crystal, space group, functional, magnetic moment [μB/formula unit]
BaN2Si, C2/c, HSE06, 0.00